DFT results

## InGaO3 (R3m)
r2SCAN meta-GGA results
unit-cell volume (hexagonal axes): 172.7 Å³
number of atoms in the cell: 15
volume per atom: 11.51 Å³

## Ti4ZnGeC2 (P-6m2)
PET-MAD-S 1.6 (machine-learned potential) results
cell volume: 107.1 Å³
number of formula units Z: 1

## Y2Ru2B2C (C2/m)
r2SCAN meta-GGA results
unit cell volume (Z = 2): 208.6 Å³
volume per atom: 14.90 Å³

## ZrCuP2 (P4/nmm)
r2SCAN meta-GGA results
unit cell volume (8 atoms): 120.6 Å³
volume per atom: 15.07 Å³

## Cu24SbP7Se16S16 (Cm)
r²SCANh results
volume of the conventional unit cell (128 atoms): 2431 Å³

## Sr2Ni2GaGe (P4mm)
r2SCAN meta-GGA results
volume of the unit cell (Z = 1): 135.2 Å³

## TaNi5BiSe (Cmmm)
r²SCAN+rVV10 results
unit-cell volume: 500.8 Å³
number of atoms in the cell: 32
volume per atom: 15.65 Å³

## Zn12Mo11SeO48 (C2)
r²SCANh results
volume of the conventional unit cell: 1548 Å³
number of atoms in the cell: 144
volume per atom: 10.75 Å³

## Mg2CdZn2Se5 (R3m)
MACE-MPA-0 (machine-learned potential) results
cell volume V (hexagonal axes): 791.4 Å³
number of formula units Z: 3

## antimony trioxide (Sb2O3) (P4_2/nmc)
DFT (PBE) results
conventional cell volume: 359.2 Å³
number of formula units Z: 4

## SrIr2In2 (Fmmm)
r2SCAN meta-GGA results
unit cell volume: 451.1 Å³
number of atoms in the cell: 20

## CuMoCl4 (P-1)
r²SCAN+rVV10 results
volume of the conventional unit cell: 256.7 Å³
number of atoms in the cell: 12

## Sn6B3O9BrCl2 (R3)
HSE06 hybrid DFT results
cell volume V (hexagonal axes, Z = 3): 1192 Å³

## K2Na2SeTe (P4mm)
PET-OMat-S (machine-learned potential) results
volume of the conventional unit cell: 196.9 Å³
number of atoms in the cell: 6

## ZrCoGe2 (P4/nmm)
r2SCAN meta-GGA results
volume of the unit cell: 128.0 Å³
number of formula units Z: 2
volume per atom: 16.00 Å³

## Ir7Al (Cmmm)
r2SCAN meta-GGA results
unit cell volume: 225.9 Å³
number of formula units Z: 2

## MgLa2Y (C2/m)
MACE-MPA-0 (machine-learned potential) results
volume of the unit cell: 519.7 Å³
number of formula units Z: 4

## LaRh3 (R-3m)
r2SCAN meta-GGA results
cell volume V (hexagonal axes): 650.9 Å³
number of atoms in the cell: 36

## VHfS4 (C2/m)
DFT-LDA results
remark: doubtful
unit cell volume (Z = 2): 214.8 Å³

## Zn3Hg3Se5Te (P3m1)
PET-OMAD-S (machine-learned potential) results
conventional cell volume: 316.1 Å³
number of atoms in the cell: 12

## TiCuAl (Cmcm)
r2SCAN meta-GGA results
unit cell volume: 171.8 Å³
number of atoms in the cell: 12

## Li2BiTaO6 (Pc)
r²SCAN+rVV10 results
volume of the unit cell: 218.0 Å³
number of atoms in the cell: 20

## Ti2CuAl9 (P-3m1)
r²SCAN-L results
unit cell volume: 182.4 Å³
number of formula units Z: 1
volume per atom: 15.20 Å³

## TaRu2 (Pnma)
r2SCAN meta-GGA results
volume of the unit cell (Z = 4): 180.2 Å³